Computed values

[r²SCAN+rVV10] LiAs3O4Cl2 (P1): volume of the conventional unit cell = 320.6 Å³, number of formula units Z = 2